Calculated properties

formula; symmetry; theory; electrons per atom (filled shells, Zn 3d); band centre from the Fermi level (filled shells, Zn 3d) [eV]; electrons per atom (filled shells, In 5s); band centre from the Fermi level (filled shells, In 5s) [eV]; electrons per atom (filled shells, In 5p); band centre from the Fermi level (filled shells, In 5p) [eV]
Zn3In3Ga8; Immm; r2SCAN; 9.9; -7.88; 1.3; -4.32; 1.7; -4.20